When ErOCl [R$\bar{3}$m] (temperature: 300) is calculated with Boltzmann equation in r2SCAN+rVV10, the r2SCAN BTE lattice thermal conductivity at 300 K, averaged over x, y and z is 13.55 W m-1 K-1, the r2SCAN BTE phonon thermal conductivity κ$_{ph}$ in the direction of poorest heat conduction at 300 K is 1.41 W m-1 K-1, the lattice thermal conductivity anisotropy κ$_{max}$/κ$_{min}$ at 300 K (dispersion-corrected r2SCAN) is 13.9, the r2SCAN+vdW average phonon linewidth-to-frequency ratio at 300 K is 1.0 % and the fractional contribution of intermode tunnelling to κ$_{ph}$ at T = 300 K from the phonon Boltzmann equation in r2SCAN is 0.00 %.
When CdCa$_5$O$_6$ [C2/m] (temperature: 300, grain: 20) is calculated with Boltzmann equation in r2SCAN, the r2SCAN BTE lattice thermal conductivity at 300 K, averaged over x, y and z is 7.98 W m-1 K-1, the r2SCAN BTE phonon thermal conductivity κ$_{ph}$ in the direction of poorest heat conduction at 300 K is 7.05 W m-1 K-1, the κ$_L$,max/κ$_L$,min at 300 K (r2SCAN, BTE) is 1.30, the r2SCAN BTE mode-averaged phonon linewidth normalized by frequency at 300 K is 1.87 % and the average lattice thermal conductivity at 300 K for a grain size of 20 nm (r2SCAN) is 3.61 W m-1 K-1.
We ran Boltzmann equation in r2SCAN on Mg$_{11}$Pb$_2$Ba$_4$F$_{34}$ [P$\bar{1}$] (temperature: 300) and found that its r2SCAN BTE lattice thermal conductivity at 300 K, averaged over x, y and z is 1.57 W m-1 K-1, its r2SCAN BTE phonon thermal conductivity κ$_{ph}$ in the direction of poorest heat conduction at 300 K is 1.45 W m-1 K-1, its κ$_L$,max/κ$_L$,min at 300 K (r2SCAN, BTE) is 1.17, its average frequency-normalised phonon broadening at 300 K at the r2SCAN level is 3.5 % and its fractional contribution of intermode tunnelling to κ$_{ph}$ at T = 300 K from the phonon Boltzmann equation in r2SCAN is 45.76 %.
We ran Boltzmann equation in r2SCAN on YLu$_5$N$_6$ [C2/m] (temperature: 300, grain: 50) and found that its r2SCAN BTE lattice thermal conductivity at 300 K, averaged over x, y and z is 14.66 W m-1 K-1, its r2SCAN BTE phonon thermal conductivity κ$_{ph}$ in the direction of poorest heat conduction at 300 K is 13.56 W m-1 K-1, its κ$_L$,max/κ$_L$,min at 300 K (r2SCAN, BTE) is 1.14, its r2SCAN BTE mode-averaged phonon linewidth normalized by frequency at 300 K is 1.40 % and its average lattice thermal conductivity at 300 K for a grain size of 50 nm (r2SCAN) is 6.8 W m-1 K-1.
We ran Boltzmann equation in r2SCAN on InLuO$_3$ [Ibca] (temperature: 300) and found that its r2SCAN BTE lattice thermal conductivity at 300 K, averaged over x, y and z is 10.35 W m-1 K-1, its lattice thermal conductivity along the least conductive direction at 300 K (r2SCAN) is 9.69 W m-1 K-1, its r2SCAN anisotropy ratio (max/min) of the lattice thermal conductivity κ$_L$ at 300 K is 1.13, its average frequency-normalised phonon broadening at 300 K at the r2SCAN level is 1.7 % and its fractional contribution of intermode tunnelling to κ$_{ph}$ at T = 300 K from the phonon Boltzmann equation in r2SCAN is 6.26 %.
When CoBe$_3$S$_4$ [Pmn2$_1$] (temperature: 300) is calculated with Boltzmann equation in r2SCAN (remark: without scattering by spins), the r2SCAN BTE lattice thermal conductivity at 300 K, averaged over x, y and z is 36.81 W m-1 K-1, the lattice thermal conductivity along the least conductive direction at 300 K (r2SCAN) is 34.5 W m-1 K-1 and the κ$_L$,max/κ$_L$,min at 300 K (r2SCAN, BTE) is 1.13.